the Au-Cu-Bi compound Au5Cu4Bi in P3m1, no. 156 was studied in PET-OMAD-S (machine-learned potential), where its conventional cell volume (10 atoms) equals 168.3 Å³.